DFT results

At the HSE level, trigonal Mo2Nb4K2O17 in No. 164 shows a volume of the unit cell (25 atoms) of 390.5 Å³.
According to LAK, tetragonal Ni2YB2C in No. 139 has a unit cell volume of 133.0 Å³ and a number of atoms in the cell of 12.
According to r²SCAN, trigonal Ti2CH2 in No. 164 has a unit cell volume (5 atoms) of 41.50 Å³.
At the r²SCAN level, Ni2Ta9S6 in P-62m shows a conventional cell volume (Z = 1) of 301.9 Å³.
At the AM05 level, tetragonal SnPbO3 in No. 99 shows a cell volume of 69.17 Å³ and a number of formula units Z of 1.
According to HSE, Y3IrNi2 in P4/mmm has a unit cell volume of 116.3 Å³ and a number of formula units Z of 1.
According to r²SCAN, rhombohedral Al7Rh6 in No. 166 has a unit-cell volume (hexagonal axes) of 544.8 Å³ and a number of atoms in the cell of 39.
At the PET-OMAD-S (machine-learned potential) level, tetragonal TaInO4 in No. 109 shows a cell volume V of 295.4 Å³ and a number of atoms in the cell of 24.
At the r2SCAN+rVV10 level, fluorite-type Sn2Pt shows a unit cell volume of 269.1 Å³, a number of formula units Z of 4 and a volume per atom of 22.42 Å³.
According to r2SCAN+rVV10, tetragonal ZnRuHf2 in No. 123 has a unit cell volume (Z = 1) of 68.51 Å³.
According to r²SCAN, orthorhombic Sc2BaSe4 in No. 62 has a unit cell volume (Z = 4) of 727.7 Å³ and a volume per atom of 25.99 Å³.
At the MACE-MPA-0 (machine-learned potential) level, monoclinic Sn4ZrHfBa2O14 in No. 5 shows a cell volume of 736.8 Å³ and a number of formula units Z of 2.
According to r²SCAN, monoclinic Na7O6P in No. 4 has a volume of the conventional unit cell (56 atoms) of 755.4 Å³.
According to EAM (force field), tetragonal NiCo3Cu4 in No. 123 has a cell volume V of 91.22 Å³ and a number of formula units Z of 1.
According to r2SCAN+U, Ruddlesden-Popper Fe2Sr3O7 has a volume of the conventional unit cell of 298.6 Å³ and a number of formula units Z of 2.
At the SevenNet-0 (machine-learned potential) level, Ca2TiSnO6 in I4/m shows a volume of the conventional unit cell (20 atoms) of 244.6 Å³.
At the r²SCAN level, trigonal Au2ThP2 in No. 164 shows a conventional cell volume of 104.2 Å³ and a number of atoms in the cell of 5.
At the r2SCAN+rVV10 level, trigonal BiSrCsBr6 in No. 149 shows a unit cell volume (Z = 1) of 381.8 Å³.
According to PET-OMAD-S (machine-learned potential), ScAlIn2N4 in P2/m has a unit-cell volume of 89.40 Å³ and a number of formula units Z of 1.
At the HSE level, trigonal Sn2GeSe3 in No. 156 shows a volume of the unit cell of 157.4 Å³ and a number of formula units Z of 1.
According to PBE+D3(BJ), orthorhombic LiRb3Ge4 in No. 62 has a cell volume V (32 atoms) of 1008 Å³ and a volume per atom of 31.50 Å³.
According to GGA-PBEsol, hexagonal Ca3BaSe4 in No. 194 has a volume of the conventional unit cell of 438.2 Å³ and a number of formula units Z of 2.
At the PET-OMat-S (machine-learned potential) level, Y3Ru2Zn in P4/mmm shows a unit cell volume (Z = 1) of 125.7 Å³.
According to r2SCAN+rVV10, tetragonal In4CsAs3Se2 in No. 131 has a conventional cell volume of 601.0 Å³ and a number of atoms in the cell of 20.